Computed values

V2Mn3Ga3 in Immm
functional: r²SCAN
real part of the dielectric function at 633 nm: 10
absorptive part ε$_{2}$ of the complex permittivity for 633 nm light: 25

TiNiC in P-62m
functional: r²SCAN
bulk modulus B: 272 GPa

RhPdPtCu in P4mm
functional: r²SCAN
worst-axis ρ$_{0λ}$: 12.3 ×10⁻¹⁶ Ω m²
spin polarization of the current: 26 %

Ag$_{4}$P$_{2}$S$_{7}$ in C2/c
functional: r²SCAN
C$_{11}$: 67.2 GPa
C$_{12}$: 29.9 GPa
C$_{13}$: 22.4 GPa
C$_{22}$: 59.3 GPa
C$_{23}$: 19.1 GPa
C$_{33}$: 53.1 GPa